First-principles data

[r2SCAN+rVV10 with HSE06 band edges] film of tetragonal SrWO4(001) on cubic FeS2(100): valence offset (film less substrate) = -2.61 eV, conduction offset (film less substrate) = 1.10 eV
[r2SCAN+rVV10 with HSE06 band edges] film of cubic BaZrO3(110) on rhombohedral Ga7Te10(01-12): valence offset (film less substrate) = -3.00 eV, conduction offset (film less substrate) = 0.196 eV
[r2SCAN+rVV10 with HSE06 band edges] film of monoclinic ZnSiO3(110) on cubic Rb2O(100): valence offset (film less substrate) = -4.35 eV, conduction offset (film less substrate) = -1.55 eV
[r2SCAN+rVV10 with HSE06 band edges] C2/m BiSe2(10-1) on P21 Te2O5(10-1): valence offset (film less substrate) = 2.72 eV, conduction offset (film less substrate) = 0.332 eV
[r2SCAN+rVV10 with HSE06 band edges] film of trigonal Hf2N2S(01-11) on SiO2(001) [I-42d]: valence offset (film less substrate) = 3.57 eV, conduction offset (film less substrate) = -2.51 eV
[r2SCAN+rVV10 with HSE06 band edges] film of cubic SrN2O6(111) on monoclinic MgV2O6(201): valence offset (film less substrate) = -0.70 eV, conduction offset (film less substrate) = 1.10 eV
[r2SCAN+rVV10 with HSE06 band edges] film of orthorhombic antiperovskite Sr3SiO(100) on cubic ZrO2(110): valence offset (film less substrate) = 4.00 eV, conduction offset (film less substrate) = -0.31 eV
[r2SCAN+rVV10 with HSE06 band edges] film of chalcopyrite CuBS2(101) on tetragonal HfO2(001): valence offset (film less substrate) = 3.38 eV, conduction offset (film less substrate) = -0.184 eV
[r2SCAN+rVV10 with HSE06 band edges] film of PbFCl-type LaSF(001) on monoclinic Al2O3(100): valence offset (film less substrate) = 0.60 eV, conduction offset (film less substrate) = -3.68 eV
[r2SCAN+rVV10 with HSE06 band edges] film of hexagonal Na3As(0001) on hexagonal WSe2(0001): valence offset (film less substrate) = 0.923 eV, conduction offset (film less substrate) = 0.224 eV
[r2SCAN+rVV10 with HSE06 band edges] Pnma Sn2S3(001) on C2/c CaAl4O7(100): valence offset (film less substrate) = 3.33 eV, conduction offset (film less substrate) = -1.33 eV
[r2SCAN+rVV10 with HSE06 band edges] film of tetragonal BaCu2O2(001) on spinel Co3O4(100): valence offset (film less substrate) = 0.898 eV, conduction offset (film less substrate) = 0.281 eV
[r2SCAN+rVV10 with HSE06 band edges] film of orthorhombic SrBi2Ta2O9(100) on tetragonal InGaP2(001) [zincblende (100)]: valence offset (film less substrate) = -2.69 eV, conduction offset (film less substrate) = -0.738 eV
[r2SCAN+rVV10 with HSE06 band edges] film of cubic GaN(110) on cubic FeSi(110): valence offset (film less substrate) = -1.70 eV, conduction offset (film less substrate) = -0.153 eV
[r2SCAN+rVV10 with HSE06 band edges] film of cubic Na2Se(110) on tetragonal CuInS2(110): valence offset (film less substrate) = -0.795 eV, conduction offset (film less substrate) = 0.964 eV
[r2SCAN+rVV10 with HSE06 band edges] film of tetragonal LaOCl(001) on cubic GaAs(100): valence offset (film less substrate) = -3.27 eV, conduction offset (film less substrate) = 1.03 eV
[r2SCAN+rVV10 with HSE06 band edges] film of hexagonal Si3N4(11-20) on tetragonal ZnSnAs2(101): valence offset (film less substrate) = -0.941 eV, conduction offset (film less substrate) = 4.21 eV
[r2SCAN+rVV10 with HSE06 band edges] film of rock-salt KF(100) on tetragonal SnO(001): valence offset (film less substrate) = -3.64 eV, conduction offset (film less substrate) = 4.52 eV
[r2SCAN+rVV10 with HSE06 band edges] film of monoclinic Bi2In4S9(001) on rhombohedral KLaO2(10-14): valence offset (film less substrate) = 0.46 eV, conduction offset (film less substrate) = -2.37 eV
[r2SCAN+rVV10 with HSE06 band edges] film of orthorhombic CsCuO(110) on rhombohedral CuInO2(01-12): valence offset (film less substrate) = -0.298 eV, conduction offset (film less substrate) = 0.202 eV
[r2SCAN+rVV10 with HSE06 band edges] F-43m SiC(110) on F-43m BP(110): valence offset (film less substrate) = -1.66 eV, conduction offset (film less substrate) = -1.39 eV
[r2SCAN+rVV10 with HSE06 band edges] film of β-SiB3(110) on orthorhombic Sb2Se3(100): valence offset (film less substrate) = -0.385 eV, conduction offset (film less substrate) = 0.463 eV
[r2SCAN+rVV10 with HSE06 band edges] I4/m Ba2CaWO6(001) on P42/nmc HfO2(001): valence offset (film less substrate) = 0.977 eV, conduction offset (film less substrate) = -1.08 eV
[r2SCAN+rVV10 with HSE06 band edges] film of rhombohedral YOF(0001) on orthorhombic GeS(100): valence offset (film less substrate) = -2.44 eV, conduction offset (film less substrate) = 2.53 eV